Ba2 O6 Pt1 Zr1 (Fm3̄m), platinum on the barium site, optimal growth conditions for forming the defect / r2SCAN with HSE06 band edges / formation energy with Fermi level at valence band top (charge +1): 2.37 eV / formation energy with Fermi level at valence band top (charge 0): 3.23 eV
Ag2 Ba1 Br8 Ir1 (P1̄) / r2SCAN+rVV10 / states at the Fermi level: 0.56 per eV per atom
Ir1 Sb1 Te1 (P2₁3), silicon substituting for antimony, substituted fraction x = 1/8 / HSE06 hybrid DFT / theoretical widest gap near the Fermi level: 1.145 eV / theoretical gap between filled and empty levels: 0.000 eV
alpha-trisilicon tetranitride, phosphorus substituting for nitrogen, Wyck. 6c, x/a = 0.0, y/b = 0.69, z/c = 0.04 / DD-RSH-CAM (remark: further charges may be stable) / transition level above valence band (+1/0): 1.66 eV / transition level below conduction band (+1/0): 5.64 eV / transition level above valence band (0/-2): 5.72 eV / transition level below conduction band (0/-2): 1.57 eV / transition level above valence band (-2/-4): 7.19 eV / transition level below conduction band (-2/-4): 0.10 eV
ordered TaGa₀.₇₅Al₀.₂₅ (Pmm2), uniaxial strain ε = +0.5% along [001] / HSE06 hybrid DFT / theoretical band gap: 0.00 eV
Ba1 Bi1 Cl1 O6 Se2 (Cmc2₁) / HSE06 hybrid DFT / theoretical band gap: 5.04 eV
Cu2 Pt2 Zr1 (C2/m) / r2SCAN meta-GGA (remark: metallic, and in good metals electrons carry most of the heat) / bulk over shear modulus: 3.97 / longitudinal sound speed: 4.33 km/s / transverse sound speed: 1.88 km/s / mean sound speed: 2.13 km/s / Debye temperature: 257 K / minimum lattice thermal conductivity: 0.74 W/(m K)
SrPt3P (P4/nmm) / PBEsol + spin-orbit coupling / plasma energy: 3.4 eV / root mean square Fermi speed: 0.42 ×10⁶ m/s / coupling weighted logarithmic mean phonon energy: 7.2 meV / coupling weighted root mean square phonon energy: 11 meV / lambda times mean square phonon energy: 150 meV² / phonon energy below which half of lambda lies: 5.8 meV
a-As₂₄Sb₂₄Te₂₉Se₂₃ (at.%) / r2SCAN+rVV10 (remark: a learned potential made the glass) / harmonic heat capacity (500 K): 0.241 J/(g K) / harmonic heat capacity (600 K): 0.242 J/(g K)
H1 P1 Sr1 (P2₁/m) / HSEsol / theoretical band gap: 1.27 eV
Al1 In3 N6 Sc2 (Pmm2), oxygen substituting for nitrogen (site 4 of 6), substituted fraction x = 1/12 / r2SCAN meta-GGA / lattice constant a: 3.176 Å / lattice constant b: 4.585 Å / lattice constant c: 9.602 Å / mean distance from the doped site to its 6 nearest neighbours: 2.318 Å / change in volume per atom: 0.956 %
Al1 B3 Ga1 N5 (R3m), external pressure of 20 GPa / HSE06 hybrid DFT / change in volume: -6.119 %